crystal  space group  functional  result
RbAlSiO4  No. 173  PBE  conventional cell volume (Z = 2) 219.5 Å³
zinc-blende TiC  No. 216  LDA  cell volume V 100.3 Å³; number of formula units Z 4; volume per atom 12.54 Å³
KHg2InSe4  I222  HSE06  volume of the conventional unit cell (16 atoms) 519.6 Å³; volume per atom 32.47 Å³
ScZrNb2N4  No. 166  PBEsol  unit-cell volume (hexagonal axes) 261.6 Å³; number of formula units Z 3
InAlPSb  No. 160  PBEsol  unit cell volume (hexagonal axes, 12 atoms) 323.6 Å³; volume per atom 26.97 Å³
delafossite PdCoO2  R-3m  PBE  unit cell volume (hexagonal axes) 126.4 Å³; number of formula units Z 3
LiMgTiF6  No. 149  r2SCAN  conventional cell volume 95.22 Å³; number of formula units Z 1
SbPS  P1  r2SCAN+D3(BJ)  unit cell volume 157.3 Å³; number of formula units Z 2
PbZn4Se2Te3  No. 160  HSE06  cell volume (hexagonal axes, Z = 3) 891.4 Å³
MoSn5  No. 140  PBEsol  cell volume V (Z = 4) 558.0 Å³; volume per atom 23.25 Å³
Cd4La3GdPd8  No. 166  PBEsol  unit-cell volume (hexagonal axes, Z = 3) 1003 Å³; volume per atom 20.90 Å³
zircon-type LuVO4  No. 141  SevenNet-0 (machine-learned potential)  cell volume V 313.9 Å³; number of formula units Z 4
Ti5O3N4  No. 12  PBEsol  volume of the unit cell (Z = 2) 248.4 Å³
Ba2Sr2ZnAu  No. 115  r2SCAN  volume of the unit cell 245.9 Å³; number of formula units Z 1
MnFeSn4  No. 97  r2SCAN+rVV10  cell volume 236.6 Å³; number of atoms in the cell 12
GaAl3Ge2SbAs3  R3m  r2SCAN  unit cell volume (hexagonal axes) 726.3 Å³; number of atoms in the cell 30
beta-SeCl4  -  vdW-DF3-opt2  volume of the unit cell 2076 Å³; number of formula units Z 16
Rh3Ir  Pmm2  PBE  unit-cell volume (Z = 1) 56.78 Å³; volume per atom 14.20 Å³
CuSbSe2  No. 71  PBE+D3(BJ)  volume of the unit cell 428.9 Å³; number of formula units Z 4; volume per atom 26.81 Å³
Ba2Ca2IBr7  No. 8  r2SCAN+D3(BJ)  unit cell volume 934.3 Å³; number of formula units Z 2
Li3Sc3Te2O12  No. 1  r2SCAN+rVV10  conventional cell volume 227.6 Å³; number of formula units Z 1; volume per atom 11.38 Å³
Cu2MnGeS2Te2  C2  PBEsol  conventional cell volume (Z = 2) 355.5 Å³
Ge2N2O  No. 9  WC  unit cell volume 267.4 Å³; number of atoms in the cell 20
LaMn2Si2N  Cmmm  PBEsol  conventional cell volume (Z = 2) 166.2 Å³